Computed values

1. rhombohedral WS$_2$, 2D form, 4-layer stack: PET-MAD-S 1.6+D3(BJ) (machine-learned potential) cleavage energy 0.55 J/m^2
2. In2TeSe (P63mc), sheet, 3 layers: r2SCAN+D3(BJ) cleavage energy 0.25 J/m^2
3. Sn$_2$GeSe$_6$ (C2/m), 2D form, 2-layer stack: SevenNet-0+D3(BJ) (machine-learned potential) cleavage energy 0.31 J/m^2
4. Ge$_2$SbBiSe$_5$ (P3m1), 2D form, 1-layer-thick film: LDA cleavage energy 0.27 J/m^2
5. CuSnO$_2$ (P4mm), 2D form, 1-layer-thick film: LDA cleavage energy 0.40 J/m^2
6. Bi$_4$SSe$_5$ (C2/m), 2D form, 1-layer-thick film: PBE+D3(BJ) cleavage energy 0.40 J/m^2
7. PbBr2 (R-3m), sheet, 3 layers: rVV10 cleavage energy 0.24 J/m^2
8. graphite (C) (P63/mmc), sheet, 5 layers: rev-vdW-DF2 (remark: doubtful: differences from other cells or methods may come from unequal k-meshes, smearings or other settings) cleavage energy 0.46 J/m^2
9. Sb2S3 (C2/m), sheet, 3 layers: PBE+D3(BJ) cleavage energy 0.30 J/m^2
10. GeSb$_2$Te$_4$ (R3m), 2D form, 1-layer-thick film: rVV10 cleavage energy 0.46 J/m^2
11. α-PbO (P4/nmm), 2D form, 3-layer stack: LDA cleavage energy 0.33 J/m^2
12. W2MoS6 (Cm), sheet, 1 layer: PBE+D3(BJ) cleavage energy 0.54 J/m^2
13. BiSbSe$_3$ (R3m), 2D form, 1-layer-thick film: MACE-MPA-0+D3(BJ) (machine-learned potential) cleavage energy 0.35 J/m^2
14. tetragonal SnO, 2D form, 2-layer stack: PBE+D3(BJ) cleavage energy 0.58 J/m^2
15. SnO$_2$ (P6$_3$mc), 2D form, 5-layer stack: PET-MAD-S 1.6+D3(BJ) (machine-learned potential) cleavage energy 0.36 J/m^2
16. Ge$_5$SiP$_6$ (Cm), 2D form, 2-layer stack: PBE+D3(BJ) cleavage energy 0.50 J/m^2
17. CdSiSeTe$_2$ (R3m), 2D form, 1-layer-thick film: optB88-vdW cleavage energy 0.37 J/m^2
18. Mo4SSeTe6 (Pm), sheet, 2 layers: PBE+D3(BJ) cleavage energy 0.58 J/m^2
19. TiS$_3$ (P2$_1$/m), 2D form, 1-layer-thick film: PBE+D3(BJ) cleavage energy 0.46 J/m^2
20. 3R-NbS$_2$, 2D form, 5-layer stack: rev-vdW-DF2 cleavage energy 0.41 J/m^2
21. 3R-MoSe$_2$, 2D form, 1-layer-thick film: PBE+D3(BJ) cleavage energy 0.56 J/m^2
22. 1T-SnSe$_2$, 2D form, 2-layer stack: PBE+D3(BJ) cleavage energy 0.37 J/m^2
23. In$_2$ZnS$_4$ (P6$_3$mc), 2D form, 2-layer stack: r2SCAN+D3(BJ) cleavage energy 0.67 J/m^2
24. SnSiS$_2$Te$_2$ (Pm), 2D form, 2-layer stack: LDA cleavage energy 0.22 J/m^2
25. W2SSe3 (Pmn21), sheet, 2 layers: r2SCAN+D3(BJ) cleavage energy 0.48 J/m^2
26. AlBr3 (C2/m), sheet, 1 layer: r2SCAN+rVV10 cleavage energy 0.20 J/m^2
27. In$_6$Te$_2$Se$_3$S (Cm), 2D form, 1-layer-thick film: PBE+D3(BJ) cleavage energy 0.30 J/m^2
28. Cu2WS2Se2 (P2), sheet, 1 layer: PET-OMat-S+D3(BJ) (machine-learned potential) cleavage energy 0.44 J/m^2
29. WMoS4 (Pmma), sheet, 1 layer: rev-vdW-DF2 cleavage energy 0.48 J/m^2
30. MoSeTe (P2$_1$/m), 2D form, 5-layer stack: PBE+D3(BJ) cleavage energy 0.56 J/m^2
31. Ga$_3$In$_3$Se$_2$Te$_4$ (Cm), 2D form, 1-layer-thick film: r2SCAN+D3(BJ) cleavage energy 0.23 J/m^2
32. MnBi2Se2Te2 (R-3m), sheet, 1 layer: PBE+D3(BJ) cleavage energy 0.43 J/m^2